First-principles data

| formula | symmetry | method | result |
|---|---|---|---|
| KGaH2 | Pnma | r2SCAN | unit cell volume 285.0 Å³; number of atoms in the cell 16; volume per atom 17.81 Å³ |
| Ti8Fe2InGa5 | I4/mmm | r2SCAN | unit cell volume (32 atoms) 488.9 Å³; volume per atom 15.28 Å³ |
| RhAgCu2 | Pmm2 | WC | unit cell volume (Z = 2) 107.2 Å³ |
| TaPd6Sb | P4/mmm | HSE06 | unit cell volume (Z = 1) 125.4 Å³ |
| HfTa3C4 | Pmmm | PET-OMat-S (machine-learned potential) | unit cell volume 92.07 Å³; number of formula units Z 1; volume per atom 11.51 Å³ |
| ZnSiO3 | Ibam | PBE | unit cell volume 575.7 Å³; number of atoms in the cell 40 |
| Ta5GeC4 | R3m | r2SCAN | unit cell volume (hexagonal axes) 368.4 Å³; number of atoms in the cell 30; volume per atom 12.28 Å³ |
| Ca2Pd2In3 | C2/m | r2SCAN | unit cell volume 321.0 Å³; number of formula units Z 2 |
| SrLa5In3 | P-62m | r2SCAN | unit cell volume (Z = 2) 606.6 Å³ |
| BaTiGe2O7 | C2 | r2SCAN | unit cell volume (Z = 2) 294.4 Å³ |
| magnesium selenide (MgSe) | P6_3mc | PBE | unit cell volume 215.2 Å³; number of formula units Z 4 |
| KTiVO5 | P2_1/c | r2SCAN+rVV10 | unit cell volume (64 atoms) 853.1 Å³; volume per atom 13.33 Å³ |
| SrIn2Te2Br2 | P3m1 | r2SCAN+rVV10 | unit cell volume 252.8 Å³; number of formula units Z 1 |
| Sr2ScNbO6 | C2/m | BEEF-vdW | unit cell volume (Z = 2) 270.6 Å³; volume per atom 13.53 Å³ |
| CsRuO3 | Pbcm | r2SCAN | unit cell volume 394.8 Å³; number of formula units Z 4; volume per atom 19.74 Å³ |
| Cu3FeSi4 | R3 | PET-MAD-S 1.6 (machine-learned potential) | unit cell volume (hexagonal axes, 24 atoms) 288.8 Å³ |